1. amorphous AlYNi alloy (atomic ratio Al:Y:Ni = 88:6.4:5.6): r2SCAN (remark: a learned potential made the glass; this method failed its lab check) total thermal conductivity λ at T = 600 K 25.4 W m-1 K-1
2. Ca2Mg3La [P4/mmm]: r²SCAN+SOC density of states within about 0.2 eV of the Fermi energy 0.945 states/eV per atom